## Heusler Rh2MnGe, (111) surface, a half-occupied layer of Mn termination above Rh
r²SCAN results
tensile surface stress averaged over directions: 2.7 N/m

## Ga1 Ni1 Rh3 in Cmcm
r²SCAN results
energy of formation: -0.3 eV per atom

## Ca2InGaO5 in Cmc21
r²SCAN results
energy above hull: 13 meV/atom
cohesive energy: 5.17 eV/atom
density: 4.94 g/cm³

## Ca1 Li2 Si1 in Pmmn
r²SCAN results
absorption of a small sphere in water (400 to 700 nm): 14 μm²/μm³
absorption of a small sphere in water (700 to 1350 nm): 1.6 μm²/μm³

## Hg2 S1 Se3 Zn2 in R3m
HSE06 results
computed smallest direct gap: 0.595 eV

## zirconium digermanide in Fddd
r²SCAN results
shear modulus: 88.0 GPa
Young's modulus: 212 GPa
Poisson ratio: 0.20
density: 7.24 g/cm³
hydrostatic bulk modulus: 116 GPa
universal anisotropy index: 0.28

## BaSr3Pd in I4mm
HSE06 results
remark: without LO-TO splitting
top optical phonon: 124 cm⁻¹

## Hf1 N2 O1 Zr1 in I4mm, under 3 GPa
r²SCAN results
lattice constant a: 3.973 Å
lattice constant c: 10.91 Å
density: 6.048 g/cm³
mean distance to the nearest neighbour: 2.015 Å
shortest distance from O to its first shell of neighbours: 1.934 Å
longest distance from O to its first shell of neighbours: 1.952 Å

## Ge4 S1 Se1 Te2 in R3m
PBEsol results
mean electron mass: 0.18 electron masses

## Ag1 Sc1 Te2 in R3m
r2SCAN+rVV10 results
energy above hull: 21 meV/atom
cohesive energy: 4.01 eV/atom
density: 5.89 g/cm³
formation energy with spin-orbit coupling: -0.902 eV/atom

## barium triselenide in Cmcm
HSE06 results
lattice constant a: 8.537 Å
lattice constant b: 10.79 Å
lattice constant c: 5.991 Å

## Cu1 Fe1 Ni1 in Imm2
r²SCAN results
mean Bader charge (Fe): 0.39 e
mean Bader charge (Ni): -0.24 e
mean Bader charge (Cu): -0.15 e

## Ce1 O12 Rb2 U3 in R-3m
HSE06 results
computed least direct gap: 3.63 eV
computed band gap with spin-orbit coupling: 3.19 eV
computed least direct gap with spin-orbit coupling: 3.23 eV

## Mg1 Pd6 Te2 in P-62m
r²SCAN results
states at the Fermi level per eV per atom of its element (Pd 4d): 0.30
states at the Fermi level per eV per atom of its element (Te 5s): 0.097
states at the Fermi level per eV per atom of its element (Te 5p): 0.53

## Ge1 Nb2 Si1 Ti2 in P4mm
HSE06 results
volume: 16 Å³ per atom

## Mo2 O13 P3 in P-1
r2SCAN+U results
electron density of states mass: 9.8 m_e
effective density of conduction states at 300 K: 7.7e+20 per cm³
distance to the next conduction band of its spin: 0.02 eV
distance to the conduction bottom of the other spin: 0.02 eV
hole mass: 4.2 m_e
hole density of states mass: 4.9 m_e

## Ag1 Ga1 Pd4 in Cmmm
r2SCAN+rVV10 results
density of states within about 0.2 eV of the Fermi level: 0.333 states/eV per atom

## Ag3 Mg3 Sc2 in P4/mmm
r2SCAN, with independent particles results
film's extinction coefficient k at 365 nm: 2.34
film's refractive index n at 365 nm: 1.67

## Ca1 In3 Mg1 Rh1 in Pmma, Ca 2p, reference: calcium, in space group 225
r²SCAN results
binding energy from the Fermi level: 345.66 eV
binding energy shift: -0.54 eV
initial state part of the shift: -0.85 eV
screening part of the shift: 0.31 eV

## LiHg2TlSe2O2 in C2
MACE-MPA-0 (machine-learned potential) results
remark: without LO-TO splitting
top optical phonon: 435 cm⁻¹

## WO(P2O7) in Pnma
r²SCAN results
mean electron mass: 1.40 electron masses

## AuSn (10-10) [P6_3/mmc]/Sr2TiO4 (110) [I4/mmm] interface
r2SCAN+rVV10 with HSE06 band edges results
remark: this method failed a lab check: a barrier's change between two metals on one substrate
electron barrier: 0.179 eV
hole barrier: 3.36 eV

## As3 Sc4 in Pnma
r2SCAN+rVV10 results
energy of formation: -1.3 eV per atom

## orthorhombic sodium azanide
r²SCAN results
strongest infrared line: 262 cm-1
strongest infrared line's intensity: 131 km/mol
total infrared intensity: 649 km/mol
highest polar longitudinal frequency: 3449 cm-1